Simulation summary

[r2SCAN] α-TiO: cell volume V = 214.0 Å³, number of formula units Z = 10
[r2SCAN] Ti4Nb3Mo4 (C2/m): unit cell volume = 364.1 Å³, number of atoms in the cell = 22
[r2SCAN] ZrTi2Sb3 (Pmc21): unit cell volume = 272.4 Å³, number of atoms in the cell = 12
[PET-OMat-S (machine-learned potential)] MgMnIn4Se3S5 (Cm): unit cell volume = 676.6 Å³, number of formula units Z = 2
[SevenNet-l3i5 (machine-learned potential)] HCdOF (Pnma): volume of the conventional unit cell (16 atoms) = 204.2 Å³, volume per atom = 12.76 Å³
[PBEsol] HfW3C2 (P63/mmc): cell volume = 158.1 Å³, number of atoms in the cell = 12
[rVV10] L12-ordered Fe3Pt: unit cell volume = 52.96 Å³, number of atoms in the cell = 4
[PET-OMAD-S (machine-learned potential)] GaBNP (P3m1): unit-cell volume (4 atoms) = 46.75 Å³
[HISS] InTaO4 (I41/a): cell volume V = 269.7 Å³, number of formula units Z = 4, volume per atom = 11.24 Å³
[PBEsol+D3(BJ)] RbLiGeF6 (P312): unit-cell volume = 135.6 Å³, number of atoms in the cell = 9
[PBE] Pt12PdAu2 (C2/m): cell volume V (Z = 2) = 475.8 Å³, volume per atom = 15.86 Å³
[PBE] PbFCl-type LaSF: cell volume = 115.6 Å³, number of formula units Z = 2
[MACE-MPA-0+D3(BJ) (machine-learned potential)] Janus SnSSe (P3m1): cell volume (3 atoms) = 71.98 Å³
[r2SCAN] BaSr2Be4Si4B4O21 (Pmn21): volume of the unit cell = 733.7 Å³, number of formula units Z = 2
[r²SCAN+D3(BJ)] AlSBr (P21/m): volume of the unit cell (Z = 2) = 158.8 Å³
[r2SCAN] CsNa2LaBi2 (Pmmn): unit cell volume (12 atoms) = 490.1 Å³
[MACE-MPA-0 (machine-learned potential)] La2W4Pb2SiGeC2 (I4mm): unit-cell volume (24 atoms) = 450.0 Å³
[r²SCAN+rVV10] PbGeO3 (Cmcm): unit cell volume (20 atoms) = 241.4 Å³
[PBEsol] NbMoN2 (R-3m): cell volume V (hexagonal axes, 12 atoms) = 122.3 Å³
[r²SCANh] SrMgSnSe4 (Fdd2): unit cell volume (224 atoms) = 6532 Å³
[r2SCAN] Cs3Sb2(NO3)3F6 (C2/c): cell volume (Z = 4) = 1666 Å³, volume per atom = 18.11 Å³
[HSE06] Mg2CdAu3Zn2 (Immm): unit cell volume = 280.1 Å³, number of atoms in the cell = 16, volume per atom = 17.51 Å³
[PBEsol] PbRuO3 (Pm-3m): unit cell volume (Z = 1) = 60.24 Å³
[r²SCAN+D4] Be4SeO3 (P-43m): unit-cell volume = 72.67 Å³, number of formula units Z = 1